DFT results

Cm(NO3)(OH)2 (P21, No. 4) by DFT-HSE06 => calculated electronic band gap 4.92 eV
Ca3Pd2Zn4 intermetallic (C2/m, No. 12) by DFT-r2SCAN => calculated electronic band gap 0.00 eV
CsLiFe2I8 (cesium lithium iron iodide) (P-3, No. 147) by DFT-HSE06 => calculated electronic band gap 2.24 eV
Cs2CuFe3F12 (P-1) by DFT-HSE06 => calculated electronic band gap 1.23 eV
GeSi3 (P-4m2, No. 115), at 6 GPa by revTPSS (remark: doubtful: the gap is so narrow that the bands may be crossed or inverted) => calculated electronic band gap 0.13 eV
L12 Co3Pt by DFT-r2SCAN => calculated electronic band gap 0.00 eV
Ca2Y2AgAuTe6 (Amm2, No. 38) by HSEsol => calculated electronic band gap 1.27 eV
NaBiHf2O6 (sodium bismuth hafnium oxide) (Imm2, No. 44), +2% uniaxial strain along [001] by DFT (LDA) => calculated electronic band gap 3.15 eV